Simulation summary

compound  symmetry  method  result
iron palladium (FePd)  No. 11  r2SCAN  volume of the conventional unit cell 110.6 Å³; number of atoms in the cell 8
Cr4Ga  I4/m  r2SCAN  unit cell volume (10 atoms) 117.9 Å³; volume per atom 11.79 Å³
lithium aluminum disulfide (LiAlS₂)  No. 166  PET-OMat-S (machine-learned potential)  unit cell volume (hexagonal axes) 236.6 Å³; number of formula units Z 3; volume per atom 19.71 Å³
tantalum indium tin sulfide Ta₂InSnS₄  No. 187  PET-OMat-S (machine-learned potential)  unit cell volume (Z = 2) 343.5 Å³; volume per atom 21.47 Å³
potassium lithium manganese oxide KLiMn₂O₄  No. 12  r2SCAN+U+rVV10  volume of the unit cell 368.3 Å³; number of formula units Z 4
magnesium palladium hafnium bromide Mg₆Pd₅HfBr₃₆  No. 150  HSEsol  volume of the unit cell 1380 Å³; number of formula units Z 1
Rh8AlGa7  R3  r2SCAN  unit cell volume (hexagonal axes) 670.9 Å³; number of atoms in the cell 48; volume per atom 13.98 Å³
strontium osmium oxide SrOs₂O₆  No. 193  PBEsol  conventional cell volume (Z = 2) 251.4 Å³; volume per atom 13.97 Å³